Simulation summary

Ca2BaSi6 (Immm)
functional: r2SCAN
energy above the convex hull: 109 meV/atom
E_coh per atom: 4.13 eV atom⁻¹
total density of states (TDOS) at EF: 0.15 per eV per atom
bare electronic specific heat coefficient γ: 3.24 mJ/(mol K²)
density: 3.04 g/cm^3

AgGa5 (Cmmm)
functional: r2SCAN
energy above the convex hull: 137 meV/atom
E_coh per atom: 2.71 eV atom⁻¹
total density of states (TDOS) at EF: 0.35 per eV per atom
bare electronic specific heat coefficient γ: 4.92 mJ/(mol K²)
density: 7.18 g/cm^3

AlPd12Ti3 (P4/mmm)
functional: r2SCAN
energy above the convex hull: 0.0 meV/atom
E_coh per atom: 4.84 eV atom⁻¹
total density of states (TDOS) at EF: 0.17 per eV per atom
bare electronic specific heat coefficient γ: 6.2 mJ/(mol K²)
density: 10.22 g/cm^3

BiAg6Cl12 (R-3)
functional: r²SCAN+rVV10
energy above the convex hull: 64 meV/atom
E_coh per atom: 2.66 eV atom⁻¹
total density of states (TDOS) at EF: 0.60 per eV per atom
bare electronic specific heat coefficient γ: 27.0 mJ/(mol K²)
density: 4.18 g/cm^3
formation enthalpy with spin-orbit coupling: -0.678 eV atom⁻¹

Tl2SbCl6 (Fm-3m)
functional: r²SCAN+rVV10
energy above the convex hull: 13 meV/atom
E_coh per atom: 2.83 eV atom⁻¹
total density of states (TDOS) at EF: 0.40 per eV per atom
bare electronic specific heat coefficient γ: 8.55 mJ/(mol K²)
density: 5.06 g/cm^3
formation enthalpy with spin-orbit coupling: -1.076 eV atom⁻¹

CuNi2Sc3 (P4/mmm)
functional: r2SCAN
energy above the convex hull: 0.0 meV/atom
E_coh per atom: 4.62 eV atom⁻¹
total density of states (TDOS) at EF: 0.68 per eV per atom
bare electronic specific heat coefficient γ: 9.60 mJ/(mol K²)
density: 5.45 g/cm^3

Pt2Rh8Fe (C2/m)
functional: r2SCAN
energy above the convex hull: 40 meV/atom
E_coh per atom: 5.47 eV atom⁻¹
total density of states (TDOS) at EF: 1.17 per eV per atom
bare electronic specific heat coefficient γ: 30.2 mJ/(mol K²)
density: 13.77 g/cm^3
formation enthalpy with spin-orbit coupling: -0.059 eV atom⁻¹

Ga10NiCoSc2 (P4/mmm)
functional: r2SCAN
energy above the convex hull: 0.0 meV/atom
E_coh per atom: 3.73 eV atom⁻¹
total density of states (TDOS) at EF: 0.25 per eV per atom
bare electronic specific heat coefficient γ: 8.3 mJ/(mol K²)
density: 6.78 g/cm^3